First-principles data

Within r²SCAN+U, SrMn2P4O14 (P-1, #2) is found to have a rms displacement at 298 K (P, a) of 0.071 Å, a rms displacement at 298 K (P, b) of 0.073 Å, a rms displacement at 298 K (P, c) of 0.076 Å, a rms displacement at 298 K (O, a) of 0.099 Å, a rms displacement at 298 K (O, b) of 0.103 Å and a rms displacement at 298 K (O, c) of 0.101 Å.
Within r²SCAN, InGa2N3 (Cc) is found to have an electron Frohlich coupling of 0.307, an electron polaron binding of 25 meV, an electron polaron mass of 0.13 m_e, a hole Frohlich coupling of 0.964, a hole polaron binding of 80 meV and a hole polaron mass of 1.2 m_e.
InNi2La2 (P4/mbm, #127) was studied in r²SCAN, where its width of the hyperbolic range of photon energy equals 0.00 eV, its chroma C* equals 1, its lightness L* equals 80, its redness a* equals 0.00, its yellowness b* equals 1 and its least plasma energy over polarisations equals 3.34 eV.
Within r²SCAN, Ir3Ru2Gd2B4 (Fmmm, #69) is found to have a volume of 13.8 Å³/atom.
Within HSE06, LaPd5As (P4/mmm) is found to have a theoretical band gap of 0.00 eV.
Within r²SCAN+rVV10, C18H18O2S2 (P21/c, #14) is found to have an electron density of states mass of 5.6 m_e, an effective density of conduction states at 300 K of 3.3e+20 per cm³, a distance to the next conduction band of 0.00 eV, a hole mass of 3.1 m_e, a hole density of states mass of 6.8 m_e and an effective density of valence states at 300 K of 4.4e+20 per cm³.
Nb2TaTe6 (Cm, #8) was studied in r²SCAN+rVV10, where its shear modulus equals 26.3 GPa, its Young's modulus equals 65.0 GPa, its Poisson ratio equals 0.23, its density equals 7.83 g/cm³, its hydrostatic bulk modulus equals 36.9 GPa and its universal anisotropy index equals 2.0.
Within r²SCAN, Pb2HgMg6 (P-62m, #189) is found to have an interband ε2 (0.5 eV) of 9.9, an interband ε2 (0.75 eV) of 10, an interband ε2 (1 eV) of 31, an interband ε2 (1.25 eV) of 33, an interband ε2 (1.5 eV) of 40 and an interband ε2 (2 eV) of 48.
Within r²SCAN, CuPt6Y (P4/mmm, #123) is found to have a width of hyperbolic range of 0.00 eV and a mean interband ε2 from 800 to 2500 nm of 52.
trigonal Y2O2S was studied in r²SCAN, where its lowest optical phonon at the zone centre (negative if imaginary) equals 141.2 cm⁻¹.
ordered Mg0.5Zn0.5Ag (Imm2, #44) was studied in r²SCAN, where its states at the Fermi level equals 0.21 per eV per atom.
Ta8Sb (I4/mmm, #139) was studied in LDA, where its theoretical band gap equals 0.00 eV.